DFT results

crystal  symmetry  case  theory  remark  E(0/+1) - E_VBM [eV]  donor ionization energy (0/+1) [eV]
monoclinic HfO2  P2_1/c  complex of a fluorine interstitial defect and zirconium replacing hafnium  HSE06  Zr_Hf–F_i(+1) can rearrange into a lower defect; the host may rearrange around Zr_Hf–F_i(0); Zr_Hf–F_i can rearrange into a lower defect  0.50  5.19